Calculated properties

Q: What does PBEsol give for the neutral Cu vacancy (V_{Cu}) in CuCoNiO4 (#74) (28-atom cell, from the pure elements)?
A: The E_f is 1.47 eV.

Task: estimate the HSE06+D3(BJ) result for neutral Sn on the Pt site (Sn_{Pt}) in Sn3Pt2S10 (#164) (45-atom cell, from the pure elements) (remark: doubtful: it includes the strain energy of another functional's geometry).
Answer: E_f -0.59 eV